Calculated properties

compound, symmetry, functional, result
La5Pb3P, P63/mcm, DFT (r2SCAN), mean Bader basin volume (La) 26.0 Å³; mean Bader basin volume (Pb) 45.9 Å³; mean Bader basin volume (P) 28.5 Å³
V4Mo3Cr2, "C2/m, no. 12", DFT (r2SCAN), mean Bader basin volume (V) 11.2 Å³; mean Bader basin volume (Mo) 17.2 Å³; mean Bader basin volume (Cr) 12.8 Å³
Rh2FeAl, "P4/mmm, no. 123", DFT (r2SCAN), mean Bader basin volume (Rh) 18.8 Å³; mean Bader basin volume (Fe) 10.0 Å³; mean Bader basin volume (Al) 5.3 Å³
Ca2MgPd3Sn4, "P-4m2, no. 115", DFT (r2SCAN), mean Bader basin volume (Ca) 15.4 Å³; mean Bader basin volume (Mg) 6.9 Å³; mean Bader basin volume (Pd) 25.9 Å³; mean Bader basin volume (Sn) 28.5 Å³